Computed values

HSE run on monoclinic TiPN3 [C2/c, monoclinic] finished: calculated smallest valence-to-conduction band separation at the same k-point = 2.10 eV
HSE run on monoclinic Ho3NSe3 [C2/c, monoclinic] (remark: 4f levels left out) finished: calculated band gap Eg = 2.3 eV
r2SCAN+rVV10 run on orthorhombic Y4GeSe2 [Cmcm, orthorhombic] finished: average Bader volume of Y = 19.0 Å^3, average Bader volume of Ge = 39.0 Å^3, average Bader volume of Se = 31.5 Å^3
r2SCAN+rVV10 run on triclinic C4H4CuIN2S [P-1, triclinic] finished: electron effective mass m* = 5.80 m0
r2SCAN+rVV10 run on calcite-type indium borate finished: calculated Kane energy at the minimum direct band gap = 2.42 eV
r2SCAN with HSE06 band edges run on monoclinic lanthanum zirconate (La2Zr2O7) [C2/m, monoclinic], Nb_Zr defect finished: transition level ε(0/1-) measured from the VBM = 5.20 eV
r2SCAN+rVV10 run on (001)-oriented monoclinic PbSe3 surface [P2_1/m, monoclinic], Se termination above Pb and, on the other side, Se termination above Se and Se finished: mean specific surface energy = 0.22 J/m², average isotropic surface stress (positive = tensile) = 0.0 N/m
MACE-MPA-0 (machine-learned potential) run on tetragonal Ag3LiY2Ba2 [I4mm, tetragonal], uniaxial strain ε = -0.5% along [001] finished: lowest zone-center optical phonon frequency (negative if imaginary) = 39.69 1/cm